DFT results

HISS run on trigonal Cd3Hg5S6Se2 (P3m1, No. 156) finished: volume of the unit cell = 417.7 Å³, number of formula units Z = 1, volume per atom = 26.11 Å³